r²SCAN + SOC gives electrons in the conduction band of triclinic Al$_2$CaSrSi$_2$N$_6$ (P1) a peak τ-scaled power factor σS²/τ at 300 K of 8.5 ×10¹⁰ W/(m K² s), a peak τ-scaled power factor σS²/τ at 600 K of 24 ×10¹⁰ W/(m K² s) and a peak τ-scaled power factor σS²/τ at 900 K of 43 ×10¹⁰ W/(m K² s). MS2 predicts that antifluorite ReK$_2$Cl$_6$ (remark: not the ground state) has a largest atomic spin magnetic moment of 2.243 Bohr magnetons. Measurements on ReK2Cl6 (Fm-3m) find an ordered moment of 2.6 μB (for Re, neutron diffraction). r2SCAN predicts that triclinic WVTi (P$\bar{1}$) has a Fermi-level DOS including spin-orbit effects of 1.11 per eV per atom and an atomization energy per atom with SOC of 5.61 eV/atom. r²SCAN + SOC gives BaPd2S3 (P41212) a spin-splitting energy ΔE (VB) of 0.00 meV and a SOC-induced conduction-band spin splitting of 2 meV. r²SCAN + SOC predicts that tetragonal VZr (P4/nmm) has an orbital magnetic moment of vanadium with spins along c of -0.020 Bohr magnetons, a Zr orbital moment for magnetization along the a axis of 0.002 Bohr magnetons and a V orbital moment for magnetization along the a axis of -0.033 Bohr magnetons. r2SCAN predicts that a (301) slab of tetragonal W$_4$ZrO$_{12}$ (I4/mmm) (top layer O, then half a plane of W and 2 O) has a γ$_{surf}$ of 1.00 J/m². r²SCAN+rVV10 gives monoclinic IrCl4F6 (P2_1/c) a B$_0$ of 13 GPa. r²SCAN+rVV10 predicts that rhombohedral Pb$_2$SrP$_2$ (R$\bar{3}$m) has an average Bader volume per Sr atom of 19.1 Å^3, an average Bader volume per Pb atom of 30.2 Å^3 and an average Bader volume per P atom of 31.1 Å^3. HSE06 predicts that a substitutional Au impurity at the Si site in β-Si$_3$N$_4$ (P6$_3$/m) has a transition level ε(3-/2-) measured from the VBM of 3.37 eV and a transition level ε(3-/2-) measured down from the CBM of 2.40 eV. PBEsol predicts that LaYGaGe (Amm2) has a B$_0$ of 69 GPa. PBEsol predicts that hexagonal Ga$_5$Pd (P$\bar{6}$2m) (remark: without LO-TO splitting) has a highest Γ-point phonon frequency of 178 cm-1. r2SCAN gives monoclinic Tl$_3$BS$_3$ (P2$_1$/m) an average Bader charge of Tl of 0.60 e, an average Bader charge of B of 1.74 e and an average Bader charge of S of -1.18 e.